Simulation summary

tetragonal calcium nickel gallium silicide (Ca2Ni4GaSi3) [#99] by DFT-r2SCAN → net moment per formula unit 0.00 μB
Eu(BH4)2 [Fdd2] by DFT-r2SCAN → net moment per formula unit 7.00 μB
Co4Ni7Cu [P-3m1] by DFT-r2SCAN (remark: the magnetic order is undecided) → net moment per formula unit 12.34 μB
monoclinic PbGeP2S6 [#4] by HSE06+D3 → net moment per formula unit 0.00 μB